Task: estimate the r2SCAN+rVV10 result for trigonal SiO₂(101̄0) with a wolframite InNbO₄(010) overlayer.
Answer: minimum distance across the interface d_min 1.69 angstrom

Q: What does r2SCAN+rVV10 give for orthorhombic Sc₂Te₃(001) with a trigonal GeO₂(101̄1) overlayer?
A: The minimum distance across the interface d_min is 1.89 angstrom.

Task: estimate the r2SCAN+rVV10 result for P41212 SiO2(001) on Pca21 HfO2(110), fit 2.
Answer: minimum distance across the interface d_min 1.60 angstrom

Q: What does r2SCAN+rVV10 give for tetragonal Cu₂WS₄(001) with a rock-salt NdS(100) overlayer?
A: The minimum distance across the interface d_min is 2.84 angstrom and the interface dipole barrier is -1.98 eV.

Task: estimate the r2SCAN+rVV10 result for monoclinic V₂Se₉(110) with a fcc Au(100) overlayer.
Answer: minimum distance across the interface d_min 2.51 angstrom and interface dipole barrier 0.141 eV

Task: estimate the r2SCAN+rVV10 result for β-Zr₂N₂S(101̄0) with a fcc Cu(110) overlayer.
Answer: minimum distance across the interface d_min 1.99 angstrom and interface dipole barrier 0.10 eV

Task: estimate the r2SCAN+rVV10 result for P4/mmm TiAl(101) on Fm-3m Cs2ZrCl6(111).
Answer: minimum distance across the interface d_min 2.64 angstrom and interface dipole barrier 1.23 eV

Q: What does r2SCAN+rVV10 give for Pm-3m ScPt3(100) on Fm-3m NaCl(100), fit 2?
A: The minimum distance across the interface d_min is 2.91 angstrom and the interface dipole barrier is 1.18 eV.

Task: estimate the r2SCAN+rVV10 result for antifluorite K₂Te(111) with a trigonal Ta₂C(011̄1) overlayer.
Answer: minimum distance across the interface d_min 2.97 angstrom and interface dipole barrier 3.12 eV

Q: What does r2SCAN+rVV10 give for tetragonal CdZnTe₂(100) [zincblende (110)] with a SiO₂(001) [I4̄2d] overlayer?
A: The minimum distance across the interface d_min is 1.80 angstrom.

Task: estimate the r2SCAN+rVV10 result for orthorhombic BaSi₂O₅(100) with a hexagonal Ti(0001) overlayer.
Answer: minimum distance across the interface d_min 2.05 angstrom and interface dipole barrier 4.19 eV

Q: What does r2SCAN+rVV10 give for zircon-type HfSiO₄(110) with a β′-NbRu(101) overlayer?
A: The minimum distance across the interface d_min is 2.17 angstrom and the interface dipole barrier is -0.196 eV.